First-principles data

In the lab, K2CO3 (P21/c) shows a formation enthalpy of -1150.2 kJ/mol (powder, 298.15 K, solution calorimetry).
Task: estimate the HSE06 result for β-salt of tartar.
Answer: formation energy -1.8 eV atom⁻¹

Q: What does r2SCAN+rVV10 give for HfSnO<sub>4</sub> (space group Cmmm, #65)?
A: The formation energy is -2.9 eV atom⁻¹.